## KAgZnSeS (P-1)
SOGGA results
unit cell volume (Z = 2): 243.9 Å³

## Ti₃MoSi₃Ge (#6)
PBEsol results
remark: doubtful: it relaxed to a cell whose proportions differ from the given one's by over 8%
unit cell volume: 115.8 Å³
number of atoms in the cell: 8

## Zr2TiAg (P4/mmm)
optB86b-vdW results
unit cell volume: 78.08 Å³
number of formula units Z: 1

## RbBaHgBi (F-43m)
TM results
unit cell volume: 600.0 Å³
number of formula units Z: 4

## Si₃Ge₅ (#215)
r2SCAN results
unit cell volume: 173.3 Å³
number of formula units Z: 1

## Mg₄PdAg₂ (#166)
PET-OMat-S (machine-learned potential) results
unit cell volume (hexagonal axes): 412.1 Å³
number of atoms in the cell: 21
volume per atom: 19.63 Å³

## Ag₂SnSTe₂ (#36)
MS-B86bl results
unit cell volume: 728.2 Å³
number of formula units Z: 4

## Y₃CoInS₇ (#173)
SevenNet-0 (machine-learned potential) results
unit cell volume: 508.9 Å³
number of atoms in the cell: 24
volume per atom: 21.20 Å³

## Sc₄Bi₃Se (#65)
r2SCAN+rVV10 results
unit cell volume (Z = 2): 401.9 Å³

## Mg₂CdZn₂O₅ (#160)
BEEF-vdW results
unit cell volume (hexagonal axes): 399.9 Å³
number of formula units Z: 3

## Zn2CdC3N6 (C2/m)
PBEsol results
unit cell volume: 270.6 Å³
number of atoms in the cell: 24

## HfPtSi (#62)
LDA results
unit cell volume: 185.4 Å³
number of atoms in the cell: 12

## TiNbSi₄ (#139)
AM05 results
unit cell volume: 193.4 Å³
number of atoms in the cell: 12

## AgZn₂BO₄ (#31)
r2SCAN results
unit cell volume: 167.8 Å³
number of formula units Z: 2

## YHfZr₂ (#25)
PET-OMat-S (machine-learned potential) results
unit cell volume: 99.56 Å³
number of atoms in the cell: 4
volume per atom: 24.89 Å³

## K₂Lu₄TaNbO₁₂ (#8)
PBEsol results
unit cell volume: 530.3 Å³
number of formula units Z: 2

## LuB2C2 (P4/mbm)
r2SCAN results
unit cell volume: 96.80 Å³
number of formula units Z: 2

## ScIn₂GaN₄ (#156)
LDA results
unit cell volume: 111.1 Å³
number of formula units Z: 1

## Sc₂Rh₃Sn₂ (#8)
HSE06 results
unit cell volume: 252.7 Å³
number of atoms in the cell: 14

## CrRu2Ni9 (P4/mmm)
PBEsol results
unit cell volume: 132.2 Å³
number of atoms in the cell: 12

## TaNbCN (#186)
HSE06 results
unit cell volume: 88.03 Å³
number of formula units Z: 2

## Al4SbAs3 (Amm2)
PBE results
unit cell volume: 407.6 Å³
number of formula units Z: 2
volume per atom: 25.47 Å³

## Ba4Ga4Al3Si (I-42m)
MACE-MPA-0 (machine-learned potential) results
unit cell volume (24 atoms): 676.9 Å³

## NaSbO₂ (#15)
r2SCAN results
unit cell volume (Z = 8): 569.6 Å³

## L10 FeNi (P4/mmm)
PBEsol results
unit cell volume (Z = 1): 21.73 Å³

## VCl₃ (#148)
AM05 results
remark: it relaxed far from the starting structure
unit cell volume (hexagonal axes, 24 atoms): 922.1 Å³

## orthorhombic ZnSiN2 (Pna21)
r2SCAN+D4 results
unit cell volume: 163.0 Å³
number of atoms in the cell: 16
volume per atom: 10.19 Å³

## SrZnOSe (#186)
HSE06 results
unit cell volume: 166.7 Å³
number of atoms in the cell: 8

## C10H14O3 (P21)
r2SCAN+rVV10 results
unit cell volume (54 atoms): 432.0 Å³

## Ca₇SnNb₈F₄₈ (#8)
r2SCAN results
unit cell volume: 2383 Å³
number of formula units Z: 2
volume per atom: 18.62 Å³

## Ti₅Rh₄Al (#123)
MACE-MPA-0 (machine-learned potential) results
unit cell volume: 151.3 Å³
number of formula units Z: 1

## K₂Ba₂(O₂)₃ (#12)
HSEsol results
unit cell volume (20 atoms): 335.4 Å³